Within r2SCAN+rVV10, MnNiCl6 [P-31m] is found to have a lattice parameter a of 6.002 Å, a lattice parameter c of 5.746 Å, a density of 3.023 g/cm3 and an average nearest-neighbour interatomic distance of 2.286 Å.